{"compound": "Pt2Bi3Sb", "space_group": "P21, no. 4", "method": "r²SCAN+rVV10", "number of electrons in occupied 5s states per Sb atom": 1.7, "barycentre of the filled part of the Sb 5s band referenced to the Fermi energy [eV]": -9.40, "number of electrons in occupied 5p states per Sb atom": 3.3, "barycentre of the filled part of the Sb 5p band referenced to the Fermi energy [eV]": -3.32}
{"compound": "Hg3S2Se", "space_group": "P63mc, no. 186", "system": "+1% equibiaxial strain in (0001)", "method": "Stillinger-Weber (force field)", "elastic strain energy [meV per atom]": 1.663, "half-trace of the in-plane stress tensor (compression negative) [GPa]": 1.012}
{"compound": "ordered Ta1.5Nb0.5Fe", "space_group": "P4/mmm, no. 123", "method": "DFT-r2SCAN", "N(EF) including spin-orbit coupling [per eV per atom]": 0.69, "E_coh with spin-orbit coupling [eV atom⁻¹]": 6.35}
{"compound": "Cs3Sn2I5Cl2", "space_group": "I4/mmm, no. 139", "method": "r²SCAN+rVV10", "zz component of the Sn electric-field-gradient tensor in its principal axis system [×10²¹ V/m²]": -0.169, "EFG asymmetry parameter η at the Sn site": 0.00, "zz component of the Cl electric-field-gradient tensor in its principal axis system [×10²¹ V/m²]": 7.51, "EFG asymmetry parameter η at the Cl site": 0.00, "Cl quadrupolar coupling constant CQ (absolute value) [MHz]": 14.8, "highest NQR transition frequency for Cl [MHz]": 7.41}
{"compound": "Y2Rh5InSi2", "space_group": "P4/mbm, no. 127", "method": "DFT-r2SCAN", "zz component of the Si electric-field-gradient tensor in its principal axis system [×10²¹ V/m²]": -1.72, "EFG asymmetry parameter η at the Si site": 0.54}
{"compound": "Hg3GeTe5", "space_group": "C2221, no. 20", "system": "start: r²SCAN, carriers: electrons", "method": "G0W0 from r²SCAN, with spin-orbit coupling where it matters, at 300 K", "DOS mass of electrons mde from G0W0 quasiparticle bands [m0]": 0.09}
{"compound": "CaCuAsO4", "space_group": "Imma, no. 74", "method": "DFT-r2SCAN", "distance to the convex hull [meV per atom]": 87, "cohesive energy Ec [eV atom⁻¹]": 4.70, "D_calc [g/cm^3]": 4.50}
{"compound": "MgMnCrS4", "space_group": "C2/c", "method": "DFT-r2SCAN", "Mn quadrupolar coupling constant CQ (absolute value) [MHz]": 12.1, "highest NQR transition frequency for Mn [MHz]": 3.57, "zz component of the Cr electric-field-gradient tensor in its principal axis system [×10²¹ V/m²]": 1.14, "EFG asymmetry parameter η at the Cr site": 0.45, "Cr quadrupolar coupling constant CQ (absolute value) [MHz]": 4.13, "highest NQR transition frequency for Cr [MHz]": 2.13}
{"compound": "K(110)/Ra(110) junction", "method": "r²SCAN+rVV10", "work of separation (WoS) [J m-2]": 0.391, "closest atomic contact across the interface [Å]": 4.65, "work function of K minus that of Ra [eV]": 0.112}
{"compound": "Sr2Ag2NpS5", "space_group": "C2/m", "method": "DFT-r2SCAN", "DOS effective mass md* of the conduction band [m0]": 13, "NC (300 K) [per cm³]": 1.1e+21, "energy distance to the next-lowest conduction band with the same spin orientation [eV]": 0.00, "mh* [m0]": 1.6, "valence-band density-of-states effective mass [m0]": 2.2, "Nv at room temperature [per cm³]": 8.2e+19}
{"compound": "Hf4InGaP2", "space_group": "P-6m2", "method": "DFT-r2SCAN", "formation energy from the elements [eV atom⁻¹]": -0.89}
{"compound": "Pb2HfNbO6", "space_group": "Fm-3m, no. 225", "method": "rMS-RPBEl", "formation energy from the elements [eV atom⁻¹]": -2.05}
{"compound": "ZrTaNb", "space_group": "I4mm, no. 107", "method": "DFT-r2SCAN", "volume per atom [Å³/atom]": 19.7}
{"compound": "CdBeSe2", "space_group": "Pmc21, no. 26", "method": "DFT-r2SCAN", "distance to the convex hull [meV per atom]": 53, "cohesive energy Ec [eV atom⁻¹]": 3.28, "D_calc [g/cm^3]": 5.18}
{"compound": "CaGaAl2", "space_group": "Pnma", "method": "DFT-PBEsol", "formation energy from the elements [eV atom⁻¹]": -0.31}
{"compound": "La2S3", "space_group": "Pnma, no. 62", "system": "La-site Mg, 4c position, (x, y, z) = (0.26, 0.25, 0.96)", "method": "r²SCAN+rVV10 with HSE06 band edges", "zero-phonon transition energy for electron capture by the q = 0 defect [eV]": 0.97, "reorganization energy for electron capture by the q = 0 defect [eV]": 0.44, "mean phonon energy of the q → q − 1 electron-capture transition with q = 0 [meV]": 27, "HR factor S, lower limit (e⁻ capture, charge state 0)": 16.7, "classical electron capture barrier for charge state 0 [eV]": 0.16, "PL band maximum ħω_max for radiative capture of a CBM electron in charge state 0 [eV]": 0.53}